Simulation summary

Within r2SCAN, the (100) surface of perovskite PrTiO3 (remark: on (100), with the saddle 0.56 eV below the gas) is found to have a barrier to splitting gaseous NH3 in r2SCAN of 0.00 eV.